Simulation summary

When a dilute solid solution of tungsten in Ru2Si (No. 62) is calculated with DFT-r2SCAN (remark: it replaces Si; with a chemical potential of -1.32 eV for the replaced atom), the impurity solution energy relative to its pure element is -0.12 eV.
When a dilute Ga solute in V3Te4 (C2/m) is calculated with DFT-r2SCAN (remark: it replaces V; with a chemical potential of -0.92 eV for the replaced atom), the impurity solution energy relative to its pure element is 0.03 eV.
We ran DFT-r2SCAN on a dilute solid solution of ruthenium in niobium nitride (NbN) (No. 225) (remark: it replaces Nb; with a chemical potential of -0.69 eV for the replaced atom) and found that its impurity solution energy relative to its pure element is 2.78 eV.
When a dilute B solute on Ge's site in Ni2Ge (Pnma) is calculated with DFT-r2SCAN (remark: with a chemical potential of -0.4 eV for the replaced atom), the impurity solution energy relative to its pure element is 0.24 eV.
When a dilute As solute in Sc4GeS2 (Cmcm) is calculated with DFT-r2SCAN (remark: it replaces Ge; with a chemical potential of -2.45 eV for the replaced atom), the impurity solution energy relative to its pure element is -3.49 eV.
When a dilute solid solution of silicon in Ta3AlC2 MAX phase is calculated with DFT-r2SCAN (remark: it replaces Al; with a chemical potential of -0.37 eV for the replaced atom), the impurity solution energy relative to its pure element is 0.12 eV.
We ran DFT-r2SCAN on a dilute O substitutional on S in Sc4SeS2 (No. 166) (remark: with a chemical potential of -4.25 eV for the replaced atom) and found that its impurity solution energy relative to its pure element is -5.40 eV.
When a dilute solid solution of vanadium in CaNi4Sn2 (No. 140) is calculated with DFT-r2SCAN (remark: it replaces Sn; with a chemical potential of -0.72 eV for the replaced atom), the impurity solution energy relative to its pure element is 0.11 eV.
We ran DFT-r2SCAN on a dilute solid solution of strontium in MAX-phase chromium aluminum carbide (remark: it replaces Al; with a chemical potential of -0.51 eV for the replaced atom) and found that its impurity solution energy relative to its pure element is 3.83 eV.
We ran DFT-r2SCAN on a dilute solid solution of cobalt in Ti8CN7 (No. 225) (remark: it replaces Ti; with a chemical potential of -2.24 eV for the replaced atom) and found that its impurity solution energy relative to its pure element is 1.57 eV.
We ran DFT-r2SCAN on a dilute Cu solute in Ti6O (P-31c) (remark: it replaces Ti; with a chemical potential of -0.03 eV for the replaced atom) and found that its impurity solution energy relative to its pure element is 1.05 eV.
When a dilute solid solution of cobalt in CrB-type zirconium monosilicide is calculated with DFT-r2SCAN (remark: it replaces Si; with a chemical potential of -1.24 eV for the replaced atom), the impurity solution energy relative to its pure element is 0.03 eV.